formula; symmetry; theory; remark; result
TlHgAu(CN)3; C2/m, monoclinic; r2SCAN+rVV10; -; net moment per formula unit 0.00 μB
Pr2CuO4; I4/mmm, tetragonal; PBEsol; other calculations of this phase find no net moment; magnetic moment 3.45 μB/formula unit